AuFe2Zr6 (Immm, #71) by r²SCAN → E_above_hull 122 meV/atom, E_coh per atom 5.32 eV atom⁻¹, density of states at the Fermi level 0.81 per eV per atom, unrenormalized Sommerfeld coefficient γ0 17.19 mJ/(mol K²), density 7.95 g/cm3, heat of formation with spin-orbit effects included -0.124 eV atom⁻¹
π-Al9FeMg3Si5 by r²SCAN → entropy of lattice vibrations at 50 K 23 J/(mol K), entropy of lattice vibrations at 100 K 108 J/(mol K), entropy of lattice vibrations at 200 K 302 J/(mol K), entropy of lattice vibrations at 298 K 452 J/(mol K), entropy of lattice vibrations at 600 K 745 J/(mol K), entropy of lattice vibrations at 1000 K 970 J/(mol K)
InZn3 (Cmcm, #63) by r²SCAN → E_above_hull 75 meV/atom, E_coh per atom 1.63 eV atom⁻¹, density of states at the Fermi level 0.25 per eV per atom, unrenormalized Sommerfeld coefficient γ0 2.40 mJ/(mol K²), density 7.32 g/cm3
Fe7Nb6 (R-3m, #166) by PBEsol+DMFT → coefficient of the T-linear term in the electronic heat capacity 89.22 mJ/(mol K²)
InPd5 (R32, #155) by PBEsol+DMFT → coefficient of the T-linear term in the electronic heat capacity 6.714 mJ/(mol K²)
B2GeRh9Y3 (P-3m1, #164) by r²SCAN → E_above_hull 96 meV/atom, E_coh per atom 5.89 eV atom⁻¹, density of states at the Fermi level 0.55 per eV per atom, unrenormalized Sommerfeld coefficient γ0 19.4 mJ/(mol K²), density 9.03 g/cm3
HfZn3Zr4 (P4/mmm, #123) by r²SCAN → E_above_hull 24 meV/atom, E_coh per atom 4.42 eV atom⁻¹, density of states at the Fermi level 0.67 per eV per atom, unrenormalized Sommerfeld coefficient γ0 12.64 mJ/(mol K²), density 7.84 g/cm3, heat of formation with spin-orbit effects included -0.226 eV atom⁻¹
Co2La2Sn (Cmmm, #65) by r²SCAN → E_above_hull 135 meV/atom, E_coh per atom 4.44 eV atom⁻¹, density of states at the Fermi level 0.62 per eV per atom, unrenormalized Sommerfeld coefficient γ0 7.30 mJ/(mol K²), density 7.19 g/cm3, heat of formation with spin-orbit effects included -0.326 eV atom⁻¹
copper germanide (Cu3Ge) (I4/mmm, #139) by r²SCAN → E_above_hull 40 meV/atom, E_coh per atom 3.85 eV atom⁻¹, density of states at the Fermi level 0.26 per eV per atom, unrenormalized Sommerfeld coefficient γ0 2.48 mJ/(mol K²), density 8.84 g/cm3
Ag3Ga2La3 (Cmcm, #63) by r²SCAN → E_above_hull 58 meV/atom, E_coh per atom 3.70 eV atom⁻¹, density of states at the Fermi level 0.99 per eV per atom, unrenormalized Sommerfeld coefficient γ0 18.64 mJ/(mol K²), density 7.24 g/cm3
O13Ti10 (C2/m, #12) by r2SCAN+U → E_above_hull 40 meV/atom, density of states at the Fermi level 0.09 per eV per atom, unrenormalized Sommerfeld coefficient γ0 4.8 mJ/(mol K²), density 4.73 g/cm3
CaF5In (C2/c, #15) by r²SCAN → entropy of lattice vibrations at 50 K 21.0 J/(mol K), entropy of lattice vibrations at 100 K 63.7 J/(mol K), entropy of lattice vibrations at 200 K 140.0 J/(mol K), entropy of lattice vibrations at 298 K 196.7 J/(mol K), entropy of lattice vibrations at 600 K 309.4 J/(mol K), entropy of lattice vibrations at 1000 K 396.2 J/(mol K)